Computed values

* KVO2(SO4) (P21/c): r2SCAN+U conventional cell volume (Z = 4) 575.3 Å³
* lead cadmium tin telluride Pb<sub>4</sub>CdSnTe<sub>6</sub> (No. 164): r²SCAN conventional cell volume 398.8 Å³, number of atoms in the cell 12
* Ca4NiO5 (Pmmn): r2SCAN+U volume of the unit cell (Z = 6) 762.6 Å³
* MgLa<sub>2</sub>GeO<sub>6</sub> (No. 148): PBE0 unit cell volume (hexagonal axes) 350.2 Å³, number of atoms in the cell 30
* Li4Y3ScS8 (R-3m): r²SCAN conventional cell volume (hexagonal axes) 950.9 Å³, number of atoms in the cell 48
* TbNi9Al2 (I41/amd): PBE cell volume V 607.2 Å³, number of formula units Z 4
* La2NiMnO6 (R-3): r2SCAN+U cell volume V (hexagonal axes, 90 atoms) 1100 Å³, volume per atom 12.22 Å³
* Al<sub>2</sub>AsSb (No. 115): PBEsol conventional cell volume 104.0 Å³, number of formula units Z 1
* potassium tantalum fluoride KTaF<sub>6</sub> (No. 225): r2SCAN0 unit cell volume 745.9 Å³, number of formula units Z 4
* ordered Zr<sub>0.5</sub>Hf<sub>0.5</sub>O<sub>2</sub> (No. 88): PBEsol unit cell volume 262.7 Å³, number of atoms in the cell 24
* body-centered tetragonal In: PBE+D3(BJ) unit cell volume 52.16 Å³, number of atoms in the cell 2
* Fe-Co-Ni compound FeCo<sub>5</sub>Ni<sub>2</sub> (No. 139): MACE-MPA-0 (machine-learned potential) cell volume 177.0 Å³, number of atoms in the cell 16, volume per atom 11.06 Å³
* rhodium germanide RhGe<sub>4</sub> (No. 152): PBEsol unit-cell volume (Z = 3) 257.6 Å³
* BeZnSeTe (No. 156): LDA unit cell volume 85.57 Å³, number of formula units Z 1
* ordered Sn<sub>0.5</sub>Si<sub>1.5</sub>GeC (No. 42): r²SCAN volume of the conventional unit cell 525.4 Å³, number of atoms in the cell 32
* ordered In<sub>0.8</sub>Ga<sub>0.2</sub>N (No. 12): HSE06 cell volume V (20 atoms) 237.6 Å³, volume per atom 11.88 Å³